First-principles data

formula & space group & case & theory & remark & result & measured \\
\hline
Sr$_4$TiNb$_3$O$_{12}$ & P4/mmm & - & DFT-r2SCAN & - & lowest of the three principal plasma energies 3.71 eV; middle principal plasma frequency normalised by the highest 1; solar absorptance of a flat surface 43 %; visible light transmittance of a film 10 nm thick 98 %; quasi-static Q$_{LSPR}$ (−ε$_1$/ε$_2$) at 633 nm 1.29; reflectance at 633 nm 55 % & - \\
NaScS$_2$ & R3m & - & PET-MAD-S 1.6 (machine-learned potential) & - & enthalpy of formation -2.0 eV/atom & - \\
TiMo & Cmme & - & rSCAN & - & N(E) within ~0.2 eV of E$_F$ 1.289 states/eV per atom; average Fermi velocity 3.068 10⁵ m/s & - \\
I4/mmm Sr2TiO4(001) on C2/c Ta2O5(110) & - & - & r²SCAN+rVV10 with HSE06 band edges & - & VBM of Sr$_2$TiO$_4$ relative to Ta$_2$O$_5$ -0.164 eV; CBM of Sr$_2$TiO$_4$ relative to Ta$_2$O$_5$ -1.32 eV & - \\
BaRh2O6 & P-31m & - & DFT-r2SCAN & With all its spins parallel, the crystal lies 42 meV per spin above this order in r2SCAN, which is far less than in the model. So its spins don't follow the model, and none of these values can be relied on & critical temperature for antiferromagnetic order 214 K; molecular-field ordering temperature 437 K; Curie–Weiss temperature -451 K; energy span of the magnon dispersion 346 meV; maximum spin-wave velocity 130 km s⁻¹; spin-wave velocity along the slowest direction 2.6 km s⁻¹ & - \\
BaPd$_2$S$_4$ & P2$_1$/m & N$_\text{S}$ center, site 2e at 0.03 0.25 0.79 & DFT-HSE06 & - & trap level E$_t$ − E$_v$ (+/0) 0.34 eV; trap depth E$_c$ − E$_t$ (+/0) 1.44 eV; trap level E$_t$ − E$_v$ (0/−) 1.70 eV; trap depth E$_c$ − E$_t$ (0/−) 0.08 eV & - \\
Sr$_6$CuAg$_2$ & C2/m & - & DFT-r2SCAN & - & mean Bader atomic volume of strontium 32.2 Å^3; mean Bader atomic volume of copper 48.2 Å^3; mean Bader atomic volume of silver 56.9 Å^3 & - \\
ZrSi$_2$O$_6$ & C2/c & conduction electrons & HSE06 + SOC & The electrons are so heavy that they may hop rather than move in bands, which the calculation assumes & thermopower at 900 K for a doping level of 1e+18 cm⁻³ -842 μV K⁻¹; thermopower at 900 K for a doping level of 1e+19 cm⁻³ -644 μV K⁻¹; thermopower at 900 K for a doping level of 1e+20 cm⁻³ -446 μV K⁻¹; thermopower at 900 K for a doping level of 1e+21 cm⁻³ -246 μV K⁻¹ & - \\
hexagonal Y2O2S & P-3m1 & O on S's site & DFT-HSE06 & - & trap level E$_t$ − E$_v$ (0/−) 4.14 eV; trap depth E$_c$ − E$_t$ (0/−) 0.00 eV & - \\
ZnTe & F-43m & Al on Zn's site next to Al on Zn's site & DFT-HSE06 & - & E$_{bind}$ for p-type limit, E$_F$ = E$_v$ (energy cost of separating the pair) -0.34 eV; E$_{bind}$ for E$_F$ = E$_v$ + E$_g$/2 (energy cost of separating the pair) -0.34 eV; E$_{bind}$ for n-type limit, E$_F$ = E$_c$ (energy cost of separating the pair) 0.66 eV; E$_{bind}$ for neutral defects (energy cost of separating the pair) 0.66 eV & - \\
KHg$_2$PdBr$_8$ & P$\bar{1}$ & - & DFT-HSE06 & - & calculated lowest direct bandgap 1.59 eV & - \\
chalcopyrite silver selenogallate & I$\bar{4}$2d & - & DFT-r2SCAN & - & incompressibility 58 GPa & bulk modulus = 65 GPa (chalcopyrite) \\
AlN(10$\bar{1}$0) with a TiRu(100) overlayer, lattice match 2 & - & - & r²SCAN+rVV10 & this method failed a lab check: work of separation & separation work 2.73 J m⁻² & - \\
CaGa$_2$Sb$_2$O$_7$ & R32 & - & DFT-r2SCAN & - & enthalpy of formation -2.0 eV/atom & - \\
Nb$_{12}$AlSn$_3$ & Pmmm & - & DFT-r2SCAN & - & modulus of rigidity 39.0 GPa; Young modulus 109 GPa; Poisson ratio (ν) 0.39; crystallographic density D$_x$ 8.47 g/cc; bulk modulus 169 GPa; universal anisotropy index (5G_V/G$_R$ + K$_V$/K$_R$ − 6) 0.48 & - \\
Nb2Fe6B & I4/mmm & - & DFT-r2SCAN & - & net magnetization 0.0 μB per atom & - \\